DFT results

Q: What does HSE06 hybrid DFT give for Al<sub>8</sub>C<sub>2</sub>S<sub>7</sub>O [Cm]?
A: The cell volume V (36 atoms) is 668.9 Å³ and the volume per atom is 18.58 Å³.

Q: What does r2SCAN meta-GGA give for Cr8Ni [I4/mmm]?
A: The unit-cell volume (18 atoms) is 201.7 Å³ and the volume per atom is 11.21 Å³.

Q: What does r2SCAN+rVV10 give for Ni3Zn3Ge2 [Pmm2]?
A: The volume of the unit cell is 100.2 Å³, the number of formula units Z is 1 and the volume per atom is 12.52 Å³.

Q: What does r2SCAN+rVV10 give for the cesium copper sulfide CsCuS [P6<sub>3</sub>/mmc]?
A: The unit-cell volume is 148.7 Å³, the number of atoms in the cell is 6 and the volume per atom is 24.78 Å³.